Simulation summary

compound & space group & case & method & refractive index at 2000 nm, if that lies below the direct gap & birefringence at 2000 nm, if that lies below the direct gap \\
\hline
Ga2SiTe & I-42d & gap: HSE06, wavelength: 2000, thickness: 500 & r²SCAN with independent particles and HSE06's gap, at 2000 nm & 3.439 & 0.034 \\